DFT results

Q: What does DFT-PBEsol give for CaCu$_{4}$In in No. 216 (+1.5% uniaxial deformation along [001])?
A: The lowest optical-branch frequency at the BZ center (negative for an imaginary mode) is 102.7 cm-1.

Task: estimate the DFT (r2SCAN) result for Rb$_{2}$TeO$_{3}$ in No. 150 (cell parameters taken from Cs$_{2}$TeO$_{3}$).
Answer: lowest optical-branch frequency at the BZ center (negative for an imaginary mode) 25.74 cm-1, average high-frequency dielectric constant 2.478, n$_{∞}$ (orientational average) 1.574 and extraordinary minus ordinary refractive index -0.035

Task: estimate the HISS result for BaSi in No. 63.
Answer: lowest optical-branch frequency at the BZ center (negative for an imaginary mode) 81.33 cm-1

Q: What does DFT (LDA) give for RbSrCO$_{3}$F in No. 187?
A: The lowest optical-branch frequency at the BZ center (negative for an imaginary mode) is 91.43 cm-1, the average high-frequency dielectric constant is 2.515, the n$_{∞}$ (orientational average) is 1.586 and the extraordinary minus ordinary refractive index is -0.116.

Task: estimate the DFT-PBEsol result for HfCaNa$_2$Te$_4$ in P2/m, no. 10 (at 4 gigapascals) (remark: doubtful: differences from other cells or methods may come from unequal k-meshes, smearings or other settings).
Answer: lowest optical-branch frequency at the BZ center (negative for an imaginary mode) 46.02 cm-1

Q: What does rev-vdW-DF2 give for AuPS2 in Pm (+1% biaxial strain in the (100) plane)?
A: The lowest optical-branch frequency at the BZ center (negative for an imaginary mode) is 84.46 cm-1.

Q: What does DFT-PBEsol give for HfNb$_{2}$C$_{2}$ in No. 71?
A: The lowest optical-branch frequency at the BZ center (negative for an imaginary mode) is 134.7 cm-1.

Task: estimate the PET-OMat-S (machine-learned potential) result for Hg$_{4}$SSe$_{2}$Te in No. 160.
Answer: lowest optical-branch frequency at the BZ center (negative for an imaginary mode) 16.80 cm-1

Task: estimate the PET-OMat-S (machine-learned potential) result for YAuSe2 in R-3m.
Answer: lowest optical-branch frequency at the BZ center (negative for an imaginary mode) 52.60 cm-1

Task: estimate the AM05 result for AuNi$_{3}$ in No. 221.
Answer: lowest optical-branch frequency at the BZ center (negative for an imaginary mode) 145.5 cm-1

Q: What does DFT-PBEsol give for Ba2AuSb in R-3m?
A: The lowest optical-branch frequency at the BZ center (negative for an imaginary mode) is 39.20 cm-1, the orientation-averaged phonon thermal conductivity at 300 K is 0.475 W m-1 K-1 and the mean κ$_{lat}$ of the monoisotopic crystal at T = 300 K is 0.475 W m-1 K-1.

Q: What does PET-OMAD-S (machine-learned potential) give for In$_{5}$P$_{2}$As$_{2}$Sb in No. 8 (+1.6% strain along [100], no Poisson relaxation)?
A: The lowest optical-branch frequency at the BZ center (negative for an imaginary mode) is 41.39 cm-1.

Task: estimate the PET-OMAD-S (machine-learned potential) result for MgCd3S4 in R3m.
Answer: lowest optical-branch frequency at the BZ center (negative for an imaginary mode) 33.19 cm-1

Q: What does DFT (r2SCAN) give for SnGeSi$_{6}$ in No. 6 (+1.5% [100]/[001] shear strain)?
A: The lowest optical-branch frequency at the BZ center (negative for an imaginary mode) is 54.45 cm-1.

Q: What does DFT-PBEsol give for Ba$_{2}$BN$_{2}$Cl in No. 166?
A: The lowest optical-branch frequency at the BZ center (negative for an imaginary mode) is 39.36 cm-1, the average high-frequency dielectric constant is 3.677, the orientation-averaged phonon thermal conductivity at 300 K is 2.970 W m-1 K-1, the κ$_{lat}$ ⊥ c at 300 K is 3.676 W m-1 K-1, the c-axis κ$_{lat}$ at 300 K is 1.559 W m-1 K-1 and the mean κ$_{lat}$ of the monoisotopic crystal at T = 300 K is 2.989 W m-1 K-1.

Q: What does SevenNet-l3i5 (machine-learned potential) give for InPO$_{4}$ in No. 65 (+1.8% [010]/[100] shear strain)?
A: The lowest optical-branch frequency at the BZ center (negative for an imaginary mode) is -108.8 cm-1.

Task: estimate the DFT (LDA) result for SnSi5 in P2/m.
Answer: lowest optical-branch frequency at the BZ center (negative for an imaginary mode) 60.67 cm-1

Task: estimate the DFT-PBEsol result for Heusler MnCo$_{2}$Sn (+3% uniaxial deformation along [110]).
Answer: lowest optical-branch frequency at the BZ center (negative for an imaginary mode) 188.6 cm-1

Task: estimate the DFT (r2SCAN) result for Mg$_{2}$Zn$_{2}$S$_{3}$Se in No. 156.
Answer: lowest optical-branch frequency at the BZ center (negative for an imaginary mode) 43.66 cm-1

Q: What does DFT-PBEsol give for LaNi2In in R-3m?
A: The lowest optical-branch frequency at the BZ center (negative for an imaginary mode) is 91.35 cm-1, the basal-plane ρ$_{e}$-ph at 300 K is 19.53 micro-ohm cm, the phonon-limited resistivity along the c axis at 300 K is 64.67 micro-ohm cm, the EPC constant λ is 0.519 and the mean free path l$_{e}$ of conduction electrons at 300 K is 4.980 nm.

Task: estimate the r2SCAN+D3(BJ) result for C$_{6}$H$_{13}$ClN$_{2}$ in No. 36 (at 1 GPa).
Answer: lowest optical-branch frequency at the BZ center (negative for an imaginary mode) 42.24 cm-1

Q: What does DFT-PBEsol give for Ba$_{2}$SrCaAg in No. 123?
A: The lowest optical-branch frequency at the BZ center (negative for an imaginary mode) is 34.02 cm-1, the basal-plane ρ$_{e}$-ph at 300 K is 43.87 micro-ohm cm, the phonon-limited resistivity along the c axis at 300 K is 48.87 micro-ohm cm, the EPC constant λ is 0.202 and the mean free path l$_{e}$ of conduction electrons at 300 K is 9.123 nm.

Q: What does DFT-PBEsol give for BaMgC2O6 in R-3 (on the lattice of SrMgC2O6)?
A: The lowest optical-branch frequency at the BZ center (negative for an imaginary mode) is -40.82 cm-1, the average high-frequency dielectric constant is 2.919, the n$_{∞}$ (orientational average) is 1.708 and the extraordinary minus ordinary refractive index is -0.193.
As measured, unstrained BaMgC2O6 (norsethite) has a refractive index of 1.694 (at 589 nm, in the basal plane).

Q: What does PET-OMAD-S+D3(BJ) (machine-learned potential) give for Sr$_{2}$ZnPBi in No. 11?
A: The lowest optical-branch frequency at the BZ center (negative for an imaginary mode) is 36.66 cm-1, the orientation-averaged phonon thermal conductivity at 300 K is 1.766 W m-1 K-1 and the mean κ$_{lat}$ of the monoisotopic crystal at T = 300 K is 1.774 W m-1 K-1.